Formula & Symmetry & Functional & Result \\
\hline
tetragonal Ir4 Ti4 Zr5 & I4/m & r²SCAN & average QTAIM atomic volume of Zr 15.9 Å^3; average QTAIM atomic volume of Ti 11.5 Å^3; average QTAIM atomic volume of Ir 29.7 Å^3 \\
monoclinic C$_{16}$H$_{14}$Br$_{2}$N$_{2}$O$_{2}$ & P2$_{1}$/c & r2SCAN+rVV10 & average QTAIM atomic volume of C 9.6 Å^3; average QTAIM atomic volume of H 5.5 Å^3; average QTAIM atomic volume of O 16.6 Å^3; average QTAIM atomic volume of N 13.7 Å^3; average QTAIM atomic volume of Br 38.3 Å^3 \\
triclinic F7 Mn6 O5 & P1 & r2SCAN+U & average QTAIM atomic volume of Mn 8.3 Å^3; average QTAIM atomic volume of O 12.9 Å^3; average QTAIM atomic volume of F 12.4 Å^3 \\
orthorhombic Ba2 Mg2 Sr3 & Cmmm & r²SCAN & average QTAIM atomic volume of Ba 49.0 Å^3; average QTAIM atomic volume of Sr 41.4 Å^3; average QTAIM atomic volume of Mg 59.2 Å^3 \\
monoclinic Ca1 La2 O6 Rh1 & P2$_{1}$/c & r²SCAN & average QTAIM atomic volume of Ca 10.7 Å^3; average QTAIM atomic volume of La 18.3 Å^3; average QTAIM atomic volume of Rh 10.8 Å^3; average QTAIM atomic volume of O 13.1 Å^3 \\
Y3Ag3TeS8 & R-3m & r²SCAN & average QTAIM atomic volume of Ag 19.1 Å^3; average QTAIM atomic volume of Y 14.5 Å^3; average QTAIM atomic volume of Te 18.9 Å^3; average QTAIM atomic volume of S 27.6 Å^3 \\
Ti4Ta2WMo2 & P-1 & r²SCAN & average QTAIM atomic volume of Ti 11.4 Å^3; average QTAIM atomic volume of Ta 18.5 Å^3; average QTAIM atomic volume of W 23.7 Å^3; average QTAIM atomic volume of Mo 21.5 Å^3 \\
FrRa2Co2F9 & R3m & r2SCAN+U & average QTAIM atomic volume of Fr 31.0 Å^3; average QTAIM atomic volume of Ra 26.3 Å^3; average QTAIM atomic volume of Co 9.3 Å^3; average QTAIM atomic volume of F 13.8 Å^3 \\
Ba6Cu2In & Immm & r²SCAN & average QTAIM atomic volume of Ba 39.0 Å^3; average QTAIM atomic volume of Cu 36.3 Å^3; average QTAIM atomic volume of In 62.2 Å^3 \\
tetragonal Fe1 Ga1 Hf1 Ru1 & I$\bar{4}$m2 & r²SCAN & average QTAIM atomic volume of Hf 12.7 Å^3; average QTAIM atomic volume of Fe 13.6 Å^3; average QTAIM atomic volume of Ru 19.0 Å^3; average QTAIM atomic volume of Ga 13.6 Å^3 \\
tetragonal Hf2 Mg1 N1 Zr1 & P4/mmm & r²SCAN & average QTAIM atomic volume of Mg 6.3 Å^3; average QTAIM atomic volume of Hf 24.3 Å^3; average QTAIM atomic volume of Zr 21.5 Å^3; average QTAIM atomic volume of N 13.4 Å^3 \\
TaPd6Ga & P4/mmm & r²SCAN & average QTAIM atomic volume of Ta 12.6 Å^3; average QTAIM atomic volume of Pd 15.7 Å^3; average QTAIM atomic volume of Ga 12.6 Å^3 \\